First-principles data

trigonal NpInMgCl$_6$ in P$\bar{3}$1c / r2SCAN+U / conventional cell volume: 562.0 Å³ / number of formula units Z: 2
monoclinic TcLiF$_5$ in C2/c / r²SCAN / conventional cell volume (Z = 4): 381.9 Å³
tetragonal W$_3$Ta in P4/mmm / HISS / conventional cell volume (Z = 1): 64.72 Å³
hexagonal MgYbSi in P$\bar{6}$2m / r²SCAN / conventional cell volume: 194.1 Å³ / number of formula units Z: 3
orthorhombic Ni$_4$PtMn$_3$Fe in Imm2 / PBEsol (remark: not the ground state) / conventional cell volume: 209.5 Å³ / number of atoms in the cell: 18
tetragonal ZrO$_2$ / r2SCAN+D3(BJ) / conventional cell volume: 67.15 Å³ / number of atoms in the cell: 6 / volume per atom: 11.19 Å³
rock-salt TiC in Fm$\bar{3}$m / PBEsol / conventional cell volume (Z = 4): 79.12 Å³
NdV2O6(IO3) in Pbcm / r²SCAN / conventional cell volume (Z = 4): 734.2 Å³
monoclinic Ge$_3$Si in P2$_1$/m / GFN1-xTB (tight binding) / conventional cell volume: 189.4 Å³ / number of formula units Z: 2 / volume per atom: 23.68 Å³
hexagonal ordered Zn$_{0.25}$Mg$_{0.75}$ in P$\bar{6}$m2 / HSE06 / conventional cell volume (4 atoms): 83.06 Å³
trigonal ordered Cs$_{0.5}$K$_{1.5}$NaBi in P3m1 / r2SCAN+rVV10 / conventional cell volume: 327.8 Å³ / number of atoms in the cell: 8
tetragonal ordered Ta$_{0.5}$Nb$_{0.5}$Co$_2$Al$_3$ in I4/mmm / AM05 / conventional cell volume: 310.2 Å³ / number of atoms in the cell: 24 / volume per atom: 12.93 Å³
rhombohedral HfGeO$_4$ in R$\bar{3}$m / PET-OMat-S (machine-learned potential) / conventional cell volume (hexagonal axes): 922.8 Å³ / number of atoms in the cell: 36 / volume per atom: 25.63 Å³
CuInSe2 in R-3m / HSE06 / conventional cell volume (hexagonal axes): 245.2 Å³ / number of atoms in the cell: 12
SnPbCd2SeTe3 in Pm / LDA / conventional cell volume: 257.5 Å³ / number of formula units Z: 1 / volume per atom: 32.19 Å³
monoclinic Sn$_2$HgCdSe$_2$ in Pm / HSEsol / conventional cell volume: 156.5 Å³ / number of formula units Z: 1
tetragonal PtNiNb$_4$ in P4mm / MACE-MPA-0 (machine-learned potential) / conventional cell volume: 98.90 Å³ / number of atoms in the cell: 6
rhombohedral Ta$_2$Na$_2$O$_3$S$_3$ in R3 / SevenNet-l3i5 (machine-learned potential) / conventional cell volume (hexagonal axes): 500.2 Å³ / number of formula units Z: 3
monoclinic TiWTa$_4$C$_6$ in C2/m / PET-MAD-S 1.6 (machine-learned potential) / conventional cell volume: 259.1 Å³ / number of atoms in the cell: 24
orthorhombic GeS2 in Fdd2 / vdW-DF-cx / conventional cell volume: 1821 Å³ / number of formula units Z: 24
triclinic Ga$_2$C in P$\bar{1}$ / r²SCAN / conventional cell volume (Z = 24): 1046 Å³
tetragonal In$_2$PSb in P4/mmm / PBE / conventional cell volume: 102.7 Å³ / number of formula units Z: 1
4H-Au in P6$_3$/mmc / optB86b-vdW / conventional cell volume (4 atoms): 70.01 Å³
tetragonal Bi$_3$Sr$_2$Rb$_5$ in I4/mmm / PET-OMAD-S (machine-learned potential) / conventional cell volume (Z = 2): 924.2 Å³
Mg4Se3O in Pm-3m / r²SCAN / conventional cell volume (8 atoms): 144.3 Å³
hexagonal AlTe in P6$_3$/mmc / PBEsol / conventional cell volume (8 atoms): 195.1 Å³
ZnAl2SnAs4 in I-4 / r²SCAN / conventional cell volume (16 atoms): 383.8 Å³
orthorhombic ordered Sn$_{0.5}$Ge$_{0.25}$Si$_{0.25}$O$_2$ in Imm2 / HSE06 / conventional cell volume: 246.5 Å³ / number of atoms in the cell: 24 / volume per atom: 10.27 Å³
orthorhombic Al$_3$Ga$_3$P$_4$As$_2$ in Pmm2 / r²SCAN / conventional cell volume: 253.8 Å³ / number of atoms in the cell: 12
monoclinic CrGa$_2$InS$_6$ in C2/c / r²SCAN / conventional cell volume (Z = 4): 813.2 Å³ / volume per atom: 20.33 Å³
Ca2HfTiO6 in I4/m / PBEsol+U / conventional cell volume (20 atoms): 241.1 Å³
trigonal ordered Cd$_{0.375}$Hg$_{0.625}$S$_{0.875}$Se$_{0.125}$ in P3m1 / PBEsol / conventional cell volume: 410.8 Å³ / number of atoms in the cell: 16